trigonal BiSnSbO6 (P312), missing O atom (V_O)
functional: HSE06
remark: further charges may be stable
transition level (+2/0) above Ev: 1.63 eV
transition level (+2/0) below Ec: 1.82 eV
transition level (0/−2) above Ev: 3.02 eV
transition level (0/−2) below Ec: 0.43 eV